{"formula": "MnAl₆Sn₂", "sg": "P-62m", "xc": "r2SCAN+rVV10", "cell volume [Å³]": 164.5, "number of formula units Z": 1, "volume per atom [Å³]": 18.28}
{"formula": "CaPdAuZn", "sg": "R3m", "xc": "r2SCAN+SOC", "cell volume (hexagonal axes) [Å³]": 245.1, "number of atoms in the cell": 12}
{"formula": "Rb2BaCr2O8", "sg": "R-3m", "xc": "r2SCAN+U", "cell volume (hexagonal axes) [Å³]": 647.8, "number of formula units Z": 3, "volume per atom [Å³]": 16.61}
{"formula": "YCuO3", "sg": "R-3c", "xc": "MACE-MPA-0 (machine-learned potential)", "cell volume (hexagonal axes) [Å³]": 330.9, "number of atoms in the cell": 30}